Simulation summary

tetragonal La6Sn3S2 in I4/mmm
functional: MACE-MPA-0 (machine-learned potential)
C11: 70.69 GPa
C12: 25.13 GPa
C13: 33.48 GPa
C33: 74.38 GPa
C44: -1.58 GPa

monoclinic Mg7Si4O14(OH)2 in C2
functional: PBE+D3
remark: in the model cell's axes, which needn't be the real crystal's
C11: 252 GPa
C12: 65.4 GPa
C13: 86.4 GPa
C33: 273 GPa
C44: 86.8 GPa
C66: 81.3 GPa